Calculated properties

compound  symmetry  system  theory  computed minimum vertical band gap [eV]
GaAl2P2As  I-4m2  +3% uniaxial strain along [110]  DFT (LDA)  1.445